DFT results

At the r²SCAN level, MoP in P-6m2 shows a unit cell volume (2 atoms) of 28.85 Å³.

According to r²SCAN, YNi4Ga in Cmmm has a unit-cell volume (12 atoms) of 165.4 Å³.

At the r²SCAN level, HInSnSr in P3m1, No. 156 shows a volume of the conventional unit cell of 99.28 Å³ and a number of formula units Z of 1.

According to HSE06, As3P2SbScY5 in Cm, No. 8 has a volume of the conventional unit cell of 579.5 Å³, a number of formula units Z of 2 and a volume per atom of 24.15 Å³.

At the HSE06 level, Ca2N3Ta in C2/c, No. 15 shows a unit-cell volume (Z = 4) of 367.1 Å³.

At the HSE06 level, F6NiPd in R-3, No. 148 shows a unit cell volume (hexagonal axes) of 294.3 Å³, a number of atoms in the cell of 24 and a volume per atom of 12.26 Å³.

At the PBE level, Mg2PCl in P3m1 shows a unit cell volume of 88.07 Å³ and a number of formula units Z of 1.

According to r2SCAN+SOC, BaCaSi4 in I-4m2, No. 119 has a volume of the unit cell of 277.1 Å³ and a number of formula units Z of 2.

At the PBEsol level, Cu3Pd4Ta2 in C2/m, No. 12 shows a volume of the conventional unit cell (Z = 2) of 252.4 Å³.

At the r²SCAN level, Co3MnO8 in Cmmm, No. 65 shows a unit cell volume of 208.3 Å³ and a number of atoms in the cell of 24.

According to PBEsol, AgAl4Si in I41/amd, No. 141 has a volume of the unit cell of 436.6 Å³ and a number of atoms in the cell of 24.

At the PBEsol level, TaVGe in P4/nmm shows a unit-cell volume of 90.01 Å³ and a number of formula units Z of 2.

At the SevenNet-l3i5 (machine-learned potential) level, zinc metasilicate in R32, No. 155 shows a unit cell volume (hexagonal axes, Z = 6) of 276.5 Å³.

According to r²SCAN, La6Se8Y in Fm-3m, No. 225 has a unit-cell volume (Z = 4) of 1792 Å³ and a volume per atom of 29.86 Å³.

At the HSE06 level, HfIn2Ga in I-4m2 shows a unit cell volume (8 atoms) of 164.5 Å³.

According to r²SCAN, BiTe3Y in R3m, No. 160 has a cell volume V (hexagonal axes, 15 atoms) of 535.8 Å³.

According to PET-MAD-S 1.6 (machine-learned potential), Ag2BaCdF2Te2 in P4mm, No. 99 has a unit cell volume (Z = 1) of 181.0 Å³.

According to AM05, S2Sb2SnTe2 in I-4m2, No. 119 has a unit cell volume of 389.7 Å³ and a number of atoms in the cell of 14.

According to LDA, Ag7Ni in Cmmm, No. 65 has a cell volume of 248.2 Å³ and a number of formula units Z of 2.

According to r2SCAN+rVV10, AsHfMnO8 in P21/m, No. 11 has a unit cell volume (Z = 2) of 360.6 Å³.

At the MS2 level, CrB-type PtZr shows a unit-cell volume (8 atoms) of 150.6 Å³.

At the rev-vdW-DF2 level, GeS2Se4Sn2 in P3m1, No. 156 shows a cell volume V (Z = 1) of 216.8 Å³ and a volume per atom of 24.09 Å³.

At the PET-OMAD-S (machine-learned potential) level, AsGe2Mg2P3 in C2, No. 5 shows a volume of the conventional unit cell of 360.9 Å³ and a number of formula units Z of 2.

At the r²SCAN level, Ac3Cu4Ge4 in Immm shows a unit-cell volume (22 atoms) of 478.7 Å³.

At the PBEsol level, N4NbTiZr2 in P4/mmm, No. 123 shows a unit cell volume of 87.31 Å³, a number of atoms in the cell of 8 and a volume per atom of 10.91 Å³.

At the r2SCANh level, As32BeMg8Si16Zn7 in I-4, No. 82 shows a unit cell volume (Z = 2) of 2839 Å³.

At the PET-OMat-S (machine-learned potential) level, Br2ClCs2IPt in Pm, No. 6 shows a unit-cell volume of 316.3 Å³ and a number of formula units Z of 1.

According to r2SCAN+D3(BJ), GaIn2Se3 in C2/m, No. 12 has a cell volume V of 666.8 Å³ and a number of atoms in the cell of 24.

According to r²SCAN, InMgN3Si in P21, No. 4 has a cell volume (Z = 4) of 291.8 Å³.

According to PET-OMat-S (machine-learned potential), AlLuO3 in P3m1, No. 156 has a unit-cell volume of 60.90 Å³, a number of atoms in the cell of 5 and a volume per atom of 12.18 Å³.

According to GFN1-xTB (tight binding), GeSi3Sn4 in Cm, No. 8 has a unit cell volume (16 atoms) of 438.8 Å³.

At the r2SCAN+D3(BJ) level, CuAgCl8 in C2 (remark: doubtful: two programs disagree under rev-vdW-DF2) shows a unit cell volume of 540.4 Å³, a number of atoms in the cell of 20 and a volume per atom of 27.02 Å³.